DFT results

At the CCSD(T) embedded in RPA+ level, diffusion of interstitial helium in 4H-SiC (neutral charge state) (remark: this method missed its lab check) shows a migration barrier (within the (0 0 1) plane) of 2.19 eV.